Computed values

DFT-PBEsol run on Pd2AlGe in P21/c, on the lattice of Pd2AlSn finished: density of states within about 0.4 eV of the Fermi level = 0.320 states/eV per atom
DFT (r2SCAN) run on MgZr4Ir5 in P4/mmm (remark: metallic, and in good metals electrons carry most of the heat) finished: bulk over shear modulus = 5.15, longitudinal sound speed = 4.25 km/s, transverse sound speed = 1.67 km/s, mean sound speed = 1.89 km/s, Debye temperature = 218 K, minimum lattice thermal conductivity = 0.63 W/(m K)
hybrid DFT (HSE06) run on In31RuTe16S32 in Cm finished: calculated band gap = 1.6 eV
r2SCAN-L run on V3Cr in Fm-3m finished: calculated band gap = 0.0 eV